When BaCN2 (orthorhombic, Pn21a or Pnma) is measured, the density is 3.11 g/cm³ (single crystal, X-ray density, X-ray diffraction). BaCN2 in P3121 was studied in r2SCAN meta-GGA, where its formation energy relative to the convex hull equals 19 meV/atom, its cohesive energy E_c equals 5.73 eV atom⁻¹ and its density equals 4.43 g/cc.
A chemically disordered alloy of (Bi0.2335Sb0.7665)2Te3 in R-3m was studied in r²SCAN+rVV10, where its heat of mixing equals 1.1 meV/atom, its interaction parameter of mixing Ω_mix equals 0.016 eV per shared site, its density equals 6.65 g/cc and its relative excess volume V^E/V_Vegard equals -0.1 %.